First-principles data

According to r2SCAN+rVV10, NaAg5Cl8 (space group I-4) has an average interband contribution to Im(ε) in the 800–2500 nm range of 5.1.

According to r2SCAN, ordered Mg₀.₅Zn₀.₅Pd₃ (space group P4/mmm) has an average interband contribution to Im(ε) in the 800–2500 nm range of 37.

According to r2SCAN, Sc3RuIn (space group Fmmm) has an average interband contribution to Im(ε) in the 800–2500 nm range of 40.

At the r2SCAN level, Co₂Sb₃Te (space group Pm) shows an average interband contribution to Im(ε) in the 800–2500 nm range of 14.

According to r2SCAN, Ba₂Rh₂Si (space group C2/c) has an average interband contribution to Im(ε) in the 800–2500 nm range of 24.

According to r2SCAN, Zr₆NbZn₅ (space group Immm) has an average interband contribution to Im(ε) in the 800–2500 nm range of 32.

According to r2SCAN, SrGaSi (space group P6₃/mmc) has an average interband contribution to Im(ε) in the 800–2500 nm range of 8.4.

According to r2SCAN, BaGa2Si2 (space group Cmcm) has an average interband contribution to Im(ε) in the 800–2500 nm range of 12.

According to r2SCAN+rVV10, Ba₈PdPt₃ (space group R-3m) has an average interband contribution to Im(ε) in the 800–2500 nm range of 18.

According to r2SCAN, TiRuIrPt (space group Pmmm) has an average interband contribution to Im(ε) in the 800–2500 nm range of 32.

At the r2SCAN level, Hf3PdZn2 (space group P4mm) shows an average interband contribution to Im(ε) in the 800–2500 nm range of 30.

At the r2SCAN level, Y₂B₃C₂ (space group Cmmm) shows an average interband contribution to Im(ε) in the 800–2500 nm range of 9.5.